Within LDA, Mg2C (Fm-3m, cubic) ((110) in-plane biaxial strain of +1.5%) is found to have a lowest optical phonon at the zone centre (negative if imaginary) of 361.9 cm⁻¹, a mean electronic relative permittivity of 8.613 and a long-wavelength refractive index (mean over directions) of 2.935. Within PBEsol, CoCN2 (P6_3/mmc, hexagonal) (biaxially strained by -3% in the (0001) plane, cell otherwise fixed) is found to have a lowest optical phonon at the zone centre (negative if imaginary) of 75.69 cm⁻¹. Pd2AuSn2 (P3m1, trigonal) (at 3 gigapascals) was studied in PET-OMat-S (machine-learned potential), where its lowest optical phonon at the zone centre (negative if imaginary) equals 50.31 cm⁻¹. Within MACE-MPA-0 (machine-learned potential), LuTiNO2 (I2_12_12_1, orthorhombic) is found to have a lowest optical phonon at the zone centre (negative if imaginary) of -94.24 cm⁻¹. ZnLaScCd (I-4m2, tetragonal) (in the MgLaScCd lattice) was studied in r²SCAN, where its lowest optical phonon at the zone centre (negative if imaginary) equals 73.18 cm⁻¹. Within PET-OMat-S (machine-learned potential), La3BiSe2 (P-3m1, trigonal) is found to have a lowest optical phonon at the zone centre (negative if imaginary) of 69.14 cm⁻¹. NiSn (P63/mmc) (+0.75% uniaxial strain along [0001]) was studied in HSEsol, where its lowest optical phonon at the zone centre (negative if imaginary) equals 140.9 cm⁻¹. Zn2Cd2OTe3 (C2, monoclinic) was studied in MACE-MPA-0 (machine-learned potential), where its lowest optical phonon at the zone centre (negative if imaginary) equals 48.09 cm⁻¹. Within r²SCAN, Ta2Hf5 (I4/mmm, tetragonal) is found to have a lowest optical phonon at the zone centre (negative if imaginary) of 51.95 cm⁻¹. HfTiSi (I4/mmm, tetragonal) was studied in PBEsol, where its lowest optical phonon at the zone centre (negative if imaginary) equals 105.9 cm⁻¹, its resistivity from phonons at 300 K (in the basal plane) equals 31.80 μΩ cm, its resistivity from phonons at 300 K (along c) equals 32.47 μΩ cm, its electron-phonon coupling constant λ equals 0.508 and its electrons' mean free path at 300 K equals 3.783 nm. Ba2LaNbO6 (C2/m, monoclinic) ([010] axis strained uniaxially by +1%) was studied in r2SCAN+D3(BJ), where its lowest optical phonon at the zone centre (negative if imaginary) equals 55.01 cm⁻¹, its mean electronic relative permittivity equals 4.490 and its long-wavelength refractive index (mean over directions) equals 2.119. Sc2AlSi2 (Immm, orthorhombic) was studied in PBEsol, where its lowest optical phonon at the zone centre (negative if imaginary) equals 157.3 cm⁻¹. Within r²SCAN, AgGa2Ge (P4/mmm, tetragonal) (remark: doubtful: it relaxed to a cell whose proportions differ from the given one's by over 8%) is found to have a lowest optical phonon at the zone centre (negative if imaginary) of -46.49 cm⁻¹. Within r²SCAN, ScHf4Ti (Amm2, orthorhombic) (biaxially strained by +2.4% in the (100) plane, cell otherwise fixed) is found to have a lowest optical phonon at the zone centre (negative if imaginary) of 92.45 cm⁻¹. KInS2 (I-4m2, tetragonal) was studied in PBEsol, where its lowest optical phonon at the zone centre (negative if imaginary) equals 76.57 cm⁻¹, its mean electronic relative permittivity equals 4.993 and its long-wavelength refractive index (mean over directions) equals 2.235. ScSiO (R-3m, rhombohedral) was studied in SevenNet-0 (machine-learned potential), where its lowest optical phonon at the zone centre (negative if imaginary) equals 137.5 cm⁻¹. Within HSE06, In3AlAs4 (P3m1) (+1.5% biaxial strain in the (0001) plane, other dimensions held) is found to have a lowest optical phonon at the zone centre (negative if imaginary) of 40.02 cm⁻¹. Ti2VPd (P42/mmc) was studied in PET-MAD-S 1.6 (machine-learned potential), where its lowest optical phonon at the zone centre (negative if imaginary) equals 125.7 cm⁻¹. CaMgAsCl (R-3m, rhombohedral) (at 6 gigapascals) was studied in HSE06+D3, where its lowest optical phonon at the zone centre (negative if imaginary) equals 92.11 cm⁻¹. Within rVV10, C2H6Cl2SO (P21) (at 4 GPa) is found to have a lowest optical phonon at the zone centre (negative if imaginary) of 55.14 cm⁻¹. Within r²SCAN, Cd3ZnS2Te2 (P3m1, trigonal) (at 1.5 gigapascals) is found to have a lowest optical phonon at the zone centre (negative if imaginary) of 21.80 cm⁻¹. AlB4As5 (R3m, rhombohedral) was studied in PET-OMat-S (machine-learned potential), where its lowest optical phonon at the zone centre (negative if imaginary) equals 69.41 cm⁻¹. Within rVV10, ZrS2 (R-3m, rhombohedral) (biaxially strained by +1% in the (0001) plane, cell otherwise fixed) is found to have a lowest optical phonon at the zone centre (negative if imaginary) of 19.10 cm⁻¹. Within optPBE-vdW, Ga2TeSe (P-6m2, hexagonal) is found to have a lowest optical phonon at the zone centre (negative if imaginary) of 19.79 cm⁻¹. Within HSE06+D3, C2N2 (Pbca, orthorhombic) (at 2 gigapascals) is found to have a lowest optical phonon at the zone centre (negative if imaginary) of 58.59 cm⁻¹. Within PET-MAD-S 1.6 (machine-learned potential), Cs3ZnF6 (P-1, triclinic) (remark: doubtful) is found to have a lowest optical phonon at the zone centre (negative if imaginary) of 30.85 cm⁻¹. Within rVV10, TiHfSSe3 (P3m1, trigonal) (at 1 gigapascals) is found to have a lowest optical phonon at the zone centre (negative if imaginary) of 29.00 cm⁻¹. Within HSE06, ZrTaAg (P4/nmm, tetragonal) is found to have a lowest optical phonon at the zone centre (negative if imaginary) of 82.56 cm⁻¹. Within r²SCAN, L12 Ni3Co (Pm-3m) is found to have a lowest optical phonon at the zone centre (negative if imaginary) of 215.0 cm⁻¹. NiSbSe (Pmn2_1, orthorhombic) was studied in PBEsol, where its lowest optical phonon at the zone centre (negative if imaginary) equals 88.48 cm⁻¹, its electron-phonon coupling constant λ equals 0.372 and its electrons' mean free path at 300 K equals 6.819 nm. Within HISS, HfCr2 (Fd-3m) is found to have a lowest optical phonon at the zone centre (negative if imaginary) of 175.6 cm⁻¹. Ba6ZnAu (I4/mmm, tetragonal) was studied in PET-MAD-S 1.6 (machine-learned potential), where its lowest optical phonon at the zone centre (negative if imaginary) equals 33.19 cm⁻¹.